Simulation summary

| formula | space group | functional | result |
|---|---|---|---|
| monoclinic SnAg₃Y₂Se₆ | C2/m | r2SCAN | interband part of Im ε(ω) at a photon energy of 0.5 eV 0.55; interband part of Im ε(ω) at a photon energy of 0.75 eV 2.1; interband part of Im ε(ω) at a photon energy of 1 eV 6.1; interband part of Im ε(ω) at a photon energy of 1.25 eV 5.6; interband part of Im ε(ω) at a photon energy of 1.5 eV 5.3; interband part of Im ε(ω) at a photon energy of 2 eV 3.2 |
| orthorhombic Ir₂SrSi₂ | Fddd | r2SCAN | interband part of Im ε(ω) at a photon energy of 3 eV 10; interband part of Im ε(ω) at a photon energy of 5 eV 7.5 |